Computed values

* Y3NiRh2 (P4/mmm, tetragonal): r2SCAN ε″ (interband, 3 eV) 10, ε″ (interband, 5 eV) 8.8
* IrPt3Ge4 (Pm, monoclinic): r2SCAN ε″ (interband, 3 eV) 18, ε″ (interband, 5 eV) 12
* BaPd2Ga5 (Immm, orthorhombic): r2SCAN ε″ (interband, 3 eV) 9.0, ε″ (interband, 5 eV) 6.5
* Mg4Pd15Te (P4/mmm, tetragonal): r2SCAN ε″ (interband, 3 eV) 11, ε″ (interband, 5 eV) 4.9
* CaTaB4 (P6/mmm): r2SCAN ε″ (interband, 0.5 eV) 3.6, ε″ (interband, 0.75 eV) 5.8, ε″ (interband, 1 eV) 12, ε″ (interband, 1.25 eV) 17, ε″ (interband, 1.5 eV) 20, ε″ (interband, 2 eV) 19
* Ba5SrZn4 (P4/mmm, tetragonal): r2SCAN ε″ (interband, 0.5 eV) 67, ε″ (interband, 0.75 eV) 37, ε″ (interband, 1 eV) 27, ε″ (interband, 1.25 eV) 19, ε″ (interband, 1.5 eV) 13, ε″ (interband, 2 eV) 10
* face-centered cubic elemental tin: r2SCAN ε″ (interband, 3 eV) 9.9, ε″ (interband, 5 eV) 1.3
* GdCoC2 (Amm2, orthorhombic): r2SCAN ε″ (interband, 3 eV) 12, ε″ (interband, 5 eV) 6.9
* Ca2AuGa7 (P4mm): r2SCAN ε″ (interband, 3 eV) 20, ε″ (interband, 5 eV) 5.6
* Ca2YMg5 (I4/mmm, tetragonal): r2SCAN ε″ (interband, 3 eV) 8.0, ε″ (interband, 5 eV) 3.0
* Ca2Zn4AlGe3 (P-4m2): r2SCAN ε″ (interband, 3 eV) 22, ε″ (interband, 5 eV) 6.6
* SrLaIn2 (P21/m): r2SCAN ε″ (interband, 3 eV) 7.2, ε″ (interband, 5 eV) 7.1
* LaMg2Ge (P4/mmm, tetragonal): r2SCAN ε″ (interband, 3 eV) 10, ε″ (interband, 5 eV) 6.9
* Mg2NiCu5 (P4/mmm, tetragonal): r2SCAN ε″ (interband, 0.5 eV) 58, ε″ (interband, 0.75 eV) 31, ε″ (interband, 1 eV) 24, ε″ (interband, 1.25 eV) 23, ε″ (interband, 1.5 eV) 19, ε″ (interband, 2 eV) 11
* Mg2Ir3Sn (Cmmm, orthorhombic): r2SCAN ε″ (interband, 0.5 eV) 31, ε″ (interband, 0.75 eV) 22, ε″ (interband, 1 eV) 17, ε″ (interband, 1.25 eV) 15, ε″ (interband, 1.5 eV) 18, ε″ (interband, 2 eV) 17
* Sc6Ni2Pt (Immm, orthorhombic): r2SCAN ε″ (interband, 3 eV) 11, ε″ (interband, 5 eV) 6.4
* Sr3Cu2In4 (C2/m, monoclinic): r2SCAN ε″ (interband, 0.5 eV) 45, ε″ (interband, 0.75 eV) 25, ε″ (interband, 1 eV) 21, ε″ (interband, 1.25 eV) 29, ε″ (interband, 1.5 eV) 36, ε″ (interband, 2 eV) 15
* FrPd2Cl8 (P2/m, monoclinic): r2SCAN+rVV10 ε″ (interband, 3 eV) 1.5, ε″ (interband, 5 eV) 2.3
* Y4NiRh2 (R-3m): r2SCAN ε″ (interband, 0.5 eV) 47, ε″ (interband, 0.75 eV) 36, ε″ (interband, 1 eV) 29, ε″ (interband, 1.25 eV) 24, ε″ (interband, 1.5 eV) 20, ε″ (interband, 2 eV) 14
* Sr2PtCu (P2_1/m, monoclinic): r2SCAN ε″ (interband, 3 eV) 7.3, ε″ (interband, 5 eV) 3.7
* NbMnCo2 (Fm-3m, cubic): r2SCAN ε″ (interband, 0.5 eV) 48, ε″ (interband, 0.75 eV) 28, ε″ (interband, 1 eV) 14, ε″ (interband, 1.25 eV) 11, ε″ (interband, 1.5 eV) 16, ε″ (interband, 2 eV) 21
* Ti4MoC4N (R-3m, rhombohedral): r2SCAN ε″ (interband, 3 eV) 16, ε″ (interband, 5 eV) 11
* Ti4AlPN2 (P-6m2): r2SCAN ε″ (interband, 0.5 eV) 62, ε″ (interband, 0.75 eV) 44, ε″ (interband, 1 eV) 38, ε″ (interband, 1.25 eV) 30, ε″ (interband, 1.5 eV) 25, ε″ (interband, 2 eV) 22
* LaPd2Sb (R-3m): r2SCAN ε″ (interband, 3 eV) 9.4, ε″ (interband, 5 eV) 8.4